Calculated properties

Si2O3Cl2 (R-3) by r²SCAN+rVV10 → unit-cell volume (hexagonal axes) 2398 Å³, number of formula units Z 18
BeNaSb (P6_3/mmc) by MACE-MPA-0 (machine-learned potential) → unit-cell volume (Z = 2) 141.4 Å³
ZrHf2SeTe5 (P3m1) by HSE06+D3(BJ) → unit-cell volume 245.5 Å³, number of formula units Z 1, volume per atom 27.27 Å³
Ga2CrTi2 (P4/mbm) by TM → unit-cell volume (10 atoms) 151.9 Å³
ScZrGe2 (Amm2) by r2SCAN → unit-cell volume (8 atoms) 151.2 Å³
ordered Nb0.5Ta0.5Al3 (C2/m) by PBEsol → unit-cell volume 249.9 Å³, number of atoms in the cell 16, volume per atom 15.62 Å³
monoclinic NbTe2 (C2/m) by r²SCAN+rVV10 → unit-cell volume 490.1 Å³, number of formula units Z 6
C6H18B3Cl6N3Si3 (R3c) by LDA → unit-cell volume (hexagonal axes, Z = 6) 2747 Å³, volume per atom 11.74 Å³
GaAlNb3Ta5Ge2 (P1) by PBEsol → unit-cell volume 199.4 Å³, number of formula units Z 1
ordered Hg0.4Zn0.6Se0.4Te0.6 (R3m) by Stillinger-Weber (force field) → unit-cell volume (hexagonal axes) 840.8 Å³, number of atoms in the cell 30
GaZnRh2 (P4/mmm) by LDA → unit-cell volume (Z = 1) 51.70 Å³
Al4Fe3Mn (P4/mmm) by PBEsol → unit-cell volume 94.22 Å³, number of atoms in the cell 8, volume per atom 11.78 Å³
SnRh3B (I4/mcm) by r2SCAN → unit-cell volume 278.4 Å³, number of formula units Z 4, volume per atom 13.92 Å³
carbon nitride imide (HC2N3) by HSE06 → unit-cell volume (24 atoms) 136.6 Å³, volume per atom 5.692 Å³
Ca2BeWN4 (I-4) by r²SCAN+rVV10 → unit-cell volume 207.4 Å³, number of atoms in the cell 16
ordered Cs0.75Na0.25Se (Immm) by PBEsol+D3(BJ) → unit-cell volume (16 atoms) 582.1 Å³